{"compound": "Ga2TeSH2", "space_group": "P1, triclinic", "method": "HSE06+D3(BJ)", "remark": "doubtful: the cell and its end members may not have kept one structure", "energy of mixing from GaSH and GaTeH in the P1 structure [meV/atom]": 19.47}